Cd3 S1 Se2 (P3m1) | r²SCAN | density: 5.263 g/cm³ | mean distance to the nearest neighbour: 2.601 Å | lattice constant a: 4.279 Å | lattice constant c: 10.49 Å | mean distance from the Cd site to its 4 nearest neighbours: 2.622 Å
Ba2 Mn1 S3 (Pnma), in the unit cell of Ba2ZnS3 | r²SCAN | mean electron effective mass: 1.26 m_e
Ir1 O1 Sc3 (Cmcm) | r²SCAN | field gradient Vzz (O): 1.72 ×10²¹ V/m² | field gradient's asymmetry (O): 0.20 | quadrupole coupling size (O): 1.07 MHz | highest NQR line (O): 0.318 MHz
CsBa2Nb3O10 (P4/mmm) | r²SCAN | bulk over shear modulus: 1.87 | longitudinal sound speed: 5.37 km/s | transverse sound speed: 3.00 km/s | mean sound speed: 3.34 km/s | Debye temperature: 398 K | minimum lattice thermal conductivity: 1.0 W/(m K)